Simulation summary

[r2SCAN+rVV10] ordered Na0.125Li0.875Mg0.5Cd0.5Bi in I-4m2, #119: unit cell volume = 1268 Å³, number of atoms in the cell = 48, volume per atom = 26.41 Å³
[PET-MAD-S 1.6 (machine-learned potential)] Ca3Zr3In2N2 in P-4m2: cell volume V (Z = 1) = 202.6 Å³
[PET-MAD-S 1.6 (machine-learned potential)] TaNb5Cd3Ag in Amm2, #38: volume of the unit cell = 374.3 Å³, number of atoms in the cell = 20
[HSE06+D3] zinc iodide (ZnI2) in P-3m1, #164: cell volume = 98.98 Å³, number of atoms in the cell = 3
[r²SCAN] Ti5In3 in Fmmm, #69: unit-cell volume (Z = 4) = 607.7 Å³, volume per atom = 18.99 Å³
[GGA-PBEsol] CaY3Pt4Cd2 in C2: volume of the conventional unit cell (Z = 2) = 425.2 Å³, volume per atom = 21.26 Å³
[LDA] bcc Ar in Im-3m: volume of the unit cell = 60.87 Å³, number of atoms in the cell = 2, volume per atom = 30.44 Å³
[MACE-MPA-0 (machine-learned potential)] Ni7RuSi12 in C222, #21: unit-cell volume = 508.9 Å³, number of atoms in the cell = 40, volume per atom = 12.72 Å³
[GGA-PBEsol] L12 Fe3Pt: unit cell volume (Z = 1) = 49.49 Å³, volume per atom = 12.37 Å³
[rSCAN] ZrNiGe in P4/nmm, #129: cell volume = 94.55 Å³, number of formula units Z = 2
[EAM (force field)] Ti6MoCo5 in Immm: volume of the unit cell (Z = 2) = 353.8 Å³, volume per atom = 14.74 Å³
[r²SCAN] Sr8PdRh3O16 in I-4, #82: volume of the conventional unit cell = 770.6 Å³, number of formula units Z = 2